Simulation summary

P2Ru [Immm] by MACE-MPA-0 (machine-learned potential) → volume of the unit cell 90.20 Å³, number of atoms in the cell 6, volume per atom 15.03 Å³
Br6CsLiPt [P312] by r2SCAN+rVV10 → volume of the unit cell (Z = 1) 311.1 Å³
Ag5Cd [C2/m] by MACE-MPA-0 (machine-learned potential) → volume of the unit cell 221.5 Å³, number of atoms in the cell 12
Ag3BH4Rb2 [P3] by r2SCAN+rVV10 → volume of the unit cell (10 atoms) 203.0 Å³
AgBr2Rb [R-3m] by r2SCAN0+SOC → volume of the unit cell (hexagonal axes) 374.9 Å³, number of formula units Z 3
K2O4W [C2/m] by HSEsol → volume of the unit cell (28 atoms) 503.4 Å³
anti-NiAs-type NNb by PBE → volume of the unit cell (4 atoms) 42.96 Å³
C5Mo2Ta4 [C2] by r2SCAN+rVV10 → volume of the unit cell (Z = 2) 257.4 Å³